Calculated properties

MgScRhO4 (Imma); r²SCAN; volume of the conventional unit cell 318.9 Å³; number of atoms in the cell 28
Co$_3$Pt$_2$Si$_{10}$ (No. 166); PBEsol; cell volume V (hexagonal axes) 620.8 Å³; number of atoms in the cell 45
Ca$_6$Se$_3$TeS$_2$ (No. 12); r²SCAN; cell volume V 627.6 Å³; number of atoms in the cell 24
BeKBO$_3$ (No. 4); r²SCAN+rVV10; unit cell volume 135.1 Å³; number of atoms in the cell 12; volume per atom 11.26 Å³
ZnMgO$_2$ (No. 65); PBEsol+D3(BJ)+U; unit cell volume (16 atoms) 188.1 Å³
Co$_2$RhNb (No. 123); r²SCAN; unit cell volume 50.68 Å³; number of formula units Z 1
NiRuCaSi$_2$ (No. 119); r²SCAN; unit cell volume (Z = 2) 159.1 Å³
TaVIr2O8 (Immm); PBEsol; cell volume V 256.2 Å³; number of atoms in the cell 24
Fr2PdF4 (P4/mmm); r²SCAN; unit cell volume (7 atoms) 183.4 Å³
AlSc$_5$N$_6$ (No. 47); PET-OMAD-S (machine-learned potential); conventional cell volume (12 atoms) 128.4 Å³
AgGa4AlTe8 (P-42m); r²SCAN+SOC; cell volume 442.3 Å³; number of atoms in the cell 14
HoCuPb (P63mc); r²SCAN; unit cell volume 131.8 Å³; number of atoms in the cell 6
LiScPdSn (F-43m); r²SCAN+D3(BJ); unit cell volume (Z = 4) 268.2 Å³
NaLiH6PtO6 (P3); r²SCAN+D3(BJ); cell volume V 120.0 Å³; number of atoms in the cell 15
CuMg30VO32 (P4/mmm); r²SCAN+U; volume of the unit cell (Z = 1) 597.8 Å³
maldonite (BiAu$_2$); r²SCAN+rVV10; cell volume 508.1 Å³; number of atoms in the cell 24
CsRbH4As2 (Pm); r²SCAN; volume of the unit cell 213.4 Å³; number of atoms in the cell 8
AuCu2Al3 (P4/mmm); EAM (force field); unit cell volume 94.15 Å³; number of atoms in the cell 6
Hg$_3$B$_2$F$_{12}$ (No. 2); HSE06+D3; volume of the conventional unit cell 249.1 Å³; number of atoms in the cell 17
CdCu$_2$GeS$_2$Te$_2$ (No. 1); r²SCAN; unit-cell volume (Z = 2) 384.6 Å³
PdWTa$_6$ (No. 139); AM05; unit cell volume (16 atoms) 270.6 Å³
cubic CdSe (No. 216); HSEsol; unit-cell volume 223.7 Å³; number of atoms in the cell 8; volume per atom 27.96 Å³
Cu$_3$Co$_3$C$_2$ (No. 155); PET-OMat-S (machine-learned potential); unit cell volume (hexagonal axes, 24 atoms) 245.2 Å³
ZnCaSe$_2$ (No. 122); PBEsol0; cell volume 398.8 Å³; number of atoms in the cell 16
Mo$_2$Ta (No. 227); EAM (force field); volume of the conventional unit cell 414.4 Å³; number of formula units Z 8; volume per atom 17.27 Å³
Ga$_2$Cu$_4$CaSr (No. 166); r²SCAN+rVV10; volume of the conventional unit cell (hexagonal axes, 24 atoms) 468.5 Å³
OsLiBr2F4 (I4/m); r²SCAN; volume of the unit cell (Z = 2) 317.3 Å³
CdPbN2 (I-42d); LAK; unit-cell volume (16 atoms) 287.0 Å³
MnOF (C2); r²SCAN+U; volume of the conventional unit cell 518.9 Å³; number of formula units Z 16
Mo$_2$Ge (No. 162); PBEsol (remark: doubtful: it relaxed to a cell whose proportions differ from the given one's by over 8%); volume of the conventional unit cell 162.9 Å³; number of atoms in the cell 9
GaNi$_2$Sc$_2$ (No. 71); r²SCAN; conventional cell volume 157.5 Å³; number of atoms in the cell 10
GaPt$_2$Y$_3$ (No. 123); mBEEF; cell volume (6 atoms) 131.1 Å³